{"formula": "melt-quenched amorphous Hf0.48Zr0.28Al0.24O1.88", "xc": "r2SCAN+rVV10", "remark": "a learned potential made the glass", "material density [g/cm3]": 7.085, "modulus of elasticity [GPa]": 145.166, "average cation coordination": 6.062, "average distance between bonded atoms [angstrom]": 2.061, "formation energy relative to the pure elements [eV atom⁻¹]": -3.596}